First-principles data

rev-vdW-DF2 run on Ga3AsTeSe2 in Cm, #8 finished: unit cell volume = 370.7 Å³, number of atoms in the cell = 14
PET-MAD-S 1.6+D3(BJ) (machine-learned potential) run on RbAsF6 in R-3, #148 finished: unit cell volume (hexagonal axes, Z = 3) = 350.8 Å³, volume per atom = 14.62 Å³
DFT (PBEsol) run on HfGeO4 in R-3m, #166 finished: unit cell volume (hexagonal axes) = 903.9 Å³, number of atoms in the cell = 36
r2SCAN meta-GGA run on Cu14AlSi in Amm2, #38 finished: unit cell volume = 373.4 Å³, number of atoms in the cell = 32, volume per atom = 11.67 Å³